Computed values

Calculations on Mn3Nb2V (P4/mmm) with MS-PBEl yield a formation energy of -0.18 eV/atom.